SOGGA gives cubic Li3Tl [#225] a cell volume of 282.9 Å³ and a number of atoms in the cell of 16.